First-principles data

MACE-MPA-0 (machine-learned potential) predicts that YAgOSe (P4/nmm) has a minimum optical phonon frequency ω_min at the Γ point (imaginary modes negative) of 25.93 1/cm.